Simulation summary

Formula & Space group & Functional & Result \\
\hline
La2ZnCu & Amm2 & DFT-LDA & conventional cell volume (Z = 2) 186.4 Å³ \\
cubic perovskite lead metastannate & - & GGA-PBEsol & unit cell volume 67.69 Å³; number of formula units Z 1; volume per atom 13.54 Å³ \\
Sn5C2Si3 & Imm2 & GGA-PBEsol & cell volume 451.7 Å³; number of formula units Z 2; volume per atom 22.59 Å³ \\
SbScO$_3$ & R3m, #160 & MACE-MPA-0 (machine-learned potential) & unit cell volume (hexagonal axes) 231.1 Å³; number of atoms in the cell 15 \\
BN & F-43m & HSE06+D3 & unit-cell volume 45.92 Å³; number of atoms in the cell 8 \\
Cs$_2$FeVO$_5$ & Imma, #74 & r2SCAN meta-GGA & unit cell volume 740.9 Å³; number of formula units Z 4 \\
WMo$_3$Se$_4$Te$_4$ & Cm, #8 & r2SCAN+D3(BJ)-ATM & conventional cell volume 554.9 Å³; number of formula units Z 2 \\
SrPb3S4 & P4/mmm & r2SCAN+rVV10 & volume of the conventional unit cell 211.9 Å³; number of formula units Z 1; volume per atom 26.49 Å³ \\
In$_2$GaP$_3$ & I$\bar{4}$m2, #119 & PET-OMAD-S (machine-learned potential) & conventional cell volume 282.8 Å³; number of atoms in the cell 12 \\
TaNb$_3$P$_4$ & Pmm2, #25 & GGA-PBEsol & cell volume V 255.8 Å³; number of formula units Z 2 \\
InIrO4 & P21/c & r2SCANh & unit cell volume 139.8 Å³; number of atoms in the cell 12; volume per atom 11.65 Å³ \\
MoGa$_6$Al$_7$Sb$_6$As$_7$Se & P1, #1 & r2SCAN+rVV10 & cell volume V 716.2 Å³; number of formula units Z 1 \\
SnSi$_3$C$_4$ & P$\bar{4}$3m, #215 & r2SCAN meta-GGA & volume of the conventional unit cell 92.70 Å³; number of formula units Z 1 \\
In$_2$Ga$_3$Al$_3$N$_8$ & Pm, #6 & MACE-MPA-0 (machine-learned potential) & conventional cell volume 196.4 Å³; number of formula units Z 1; volume per atom 12.27 Å³ \\
ordered Al$_{0.25}$In$_{0.75}$As$_{0.25}$Sb$_{0.75}$ & Pmm2, #25 & GGA-PBEsol & unit-cell volume (8 atoms) 250.9 Å³ \\
Hg$_2$SnPbP$_4$ & I$\bar{4}$, #82 & r2SCANh & volume of the unit cell (Z = 2) 415.5 Å³ \\
AgAu$_7$Zn$_8$ & Pm$\bar{3}$m, #221 & GGA-PBE & unit-cell volume (16 atoms) 258.6 Å³ \\
orthorhombic Cd2Hg2SSeTe2 & Cmm2 & r2SCAN meta-GGA & unit cell volume 499.8 Å³; number of formula units Z 2 \\
Sc4FeCo3 & Fmmm & MACE-MPA-0 (machine-learned potential) & cell volume (32 atoms) 489.4 Å³ \\
Ba2SrTaO5(OH) & P1 & r2SCAN meta-GGA & cell volume V 167.4 Å³; number of atoms in the cell 11 \\
ScTaO$_3$S & P$\bar{1}$, #2 & r2SCAN+rVV10 & unit cell volume 319.9 Å³; number of atoms in the cell 24 \\
Be36Si(CN2)35N2 & I-42m & r2SCAN meta-GGA & unit cell volume 2745 Å³; number of formula units Z 2 \\
BaAu$_4$Sb$_2$ & R$\bar{3}$m, #166 & PET-MAD-S 1.6 (machine-learned potential) & unit-cell volume (hexagonal axes, 21 atoms) 522.4 Å³; volume per atom 24.88 Å³ \\
Ba$_2$CuAgCd$_2$S$_5$ & Cm, #8 & r2SCAN meta-GGA & volume of the unit cell (22 atoms) 523.5 Å³ \\
Zn$_2$NCl & Pna2$_1$, #33 & r2SCAN meta-GGA & conventional cell volume 269.8 Å³; number of formula units Z 4; volume per atom 16.86 Å³ \\
C$_4$H$_{11}$NO$_2$ & P2$_1$/c, #14 & HSE06+D3(BJ) & unit cell volume (Z = 4) 541.0 Å³ \\
HfTiS$_4$ & C2/m, #12 & BEEF-vdW & cell volume 271.6 Å³; number of formula units Z 2; volume per atom 22.63 Å³ \\
Zr$_3$Cu$_2$ & I4/mmm, #139 & HSE06 hybrid DFT & cell volume (Z = 2) 186.5 Å³ \\
ScSn$_2$O$_3$F & Cm, #8 & r2SCAN meta-GGA & volume of the conventional unit cell (14 atoms) 240.7 Å³ \\
KMoCl$_3$ & C2/c, #15 & r2SCAN+U & unit cell volume 582.8 Å³; number of formula units Z 4; volume per atom 29.14 Å³ \\
SnGeSi & P3m1, #156 & r2SCAN meta-GGA & volume of the conventional unit cell (Z = 2) 154.5 Å³ \\
Zn2N & P-6m2 & r2SCAN meta-GGA & unit cell volume (18 atoms) 228.8 Å³ \\